compound & space group & method & result \\
\hline
MgYAu$_{2}$Zn$_{2}$ & P$\bar{3}$m1 & r2SCAN & cell volume (Z = 1) 113.4 Å³ \\
GdIr$_{3}$O$_{6}$ & C2/m & r2SCAN & unit-cell volume (Z = 2) 258.2 Å³ \\
HfZrGe$_{2}$O$_{8}$ & C222 & PBE & unit cell volume 305.3 Å³; number of formula units Z 2 \\
Pt$_{2}$Si & Fm$\bar{3}$m & SevenNet-l3i5 (machine-learned potential) & unit cell volume 189.3 Å³; number of atoms in the cell 12 \\
CePdAl$_{3}$ & I4mm & r2SCAN & unit cell volume 199.0 Å³; number of atoms in the cell 10 \\
ordered K$_{1.5}$Na$_{0.5}$SO$_{4}$ & P$\bar{3}$m1 & PBE & cell volume V 216.2 Å³; number of atoms in the cell 14; volume per atom 15.44 Å³ \\
Au2Ag3 & C2/m & PBEsol & unit cell volume 167.7 Å³; number of atoms in the cell 10; volume per atom 16.77 Å³ \\
NaGeTaO5 & C2/c & r2SCAN & cell volume (32 atoms) 410.6 Å³ \\
Cu$_{2}$HgGeS$_{4}$ & P1 & MACE-MPA-0 (machine-learned potential) & unit cell volume (Z = 2) 332.8 Å³; volume per atom 20.80 Å³ \\
Ca$_{5}$NbO$_{6}$ & C2/m & SevenNet-l3i5 (machine-learned potential) & unit cell volume 325.1 Å³; number of atoms in the cell 24; volume per atom 13.55 Å³ \\
KCrTe$_{2}$ & R$\bar{3}$m & MACE-MPA-0 (machine-learned potential) & volume of the conventional unit cell (hexagonal axes, Z = 3) 361.8 Å³ \\
CaZnSi & P63/mmc & r2SCAN+rVV10 & unit cell volume (Z = 2) 124.7 Å³ \\
VMo$_{2}$SiC$_{4}$ & P3m1 & r2SCAN & cell volume 94.78 Å³; number of formula units Z 1; volume per atom 11.85 Å³ \\
Sr$_{2}$STe & P4/nmm & r2SCAN & conventional cell volume 294.5 Å³; number of formula units Z 2; volume per atom 36.82 Å³ \\
Ba2MgS2I2 & I4/mmm & PET-MAD-S 1.6 (machine-learned potential) & unit cell volume (14 atoms) 449.9 Å³; volume per atom 32.13 Å³ \\
ordered Sn$_{0.2}$Si$_{0.8}$C & R3m & PBE & unit cell volume (hexagonal axes, 30 atoms) 348.3 Å³ \\
Pr$_{3}$Ni$_{4}$Ga$_{2}$ & C2/m & r2SCAN & unit-cell volume (Z = 2) 344.9 Å³; volume per atom 19.16 Å³ \\
GaSb & P4/mmm & PBEsol & unit cell volume (2 atoms) 46.80 Å³ \\
Sr$_{2}$CuGa$_{3}$ & Fmmm & r2SCAN & unit cell volume 1186 Å³; number of atoms in the cell 48 \\
calcite-type VBO$_{3}$ & R$\bar{3}$c & revPBE+D3 & unit cell volume (hexagonal axes, Z = 6) 268.5 Å³ \\
LiAgGe & P6$_{3}$/mmc & LDA & conventional cell volume 96.00 Å³; number of formula units Z 2 \\
ThB$_{12}$H$_{12}$ & Cc & r2SCAN & cell volume V 986.0 Å³; number of atoms in the cell 100 \\
Rh$_{3}$In$_{2}$S$_{2}$ shandite & - & HSE06 & conventional cell volume (hexagonal axes, 21 atoms) 370.6 Å³ \\
Sr2CoO3 & Immm & r2SCAN+rVV10 & unit-cell volume 170.4 Å³; number of formula units Z 2 \\
TaCuAl$_{4}$ & P4/mmm & MACE-MPA-0 (machine-learned potential) & cell volume V 104.6 Å³; number of formula units Z 1 \\
BaCaSn2O6 & Pm & PBEsol & unit cell volume (10 atoms) 136.3 Å³ \\
Cm$_{3}$Ta$_{2}$N$_{6}$ & I4/mmm & r2SCAN & unit-cell volume 314.4 Å³; number of atoms in the cell 22 \\
C40 CrSi$_{2}$ & P6$_{2}$22 & PBE & cell volume V 106.6 Å³; number of atoms in the cell 9; volume per atom 11.85 Å³ \\
α-Sn & Fd-3m & RPBE & unit cell volume (8 atoms) 305.0 Å³ \\
RaF$_{2}$ & Fm$\bar{3}$m & HSE06 & unit cell volume 262.2 Å³; number of atoms in the cell 12; volume per atom 21.85 Å³ \\
MgPbF6 & R-3 & PBEsol & conventional cell volume (hexagonal axes) 344.0 Å³; number of atoms in the cell 24 \\
TaCrIr$_{6}$ & P4/mmm & r2SCAN & cell volume (8 atoms) 114.9 Å³ \\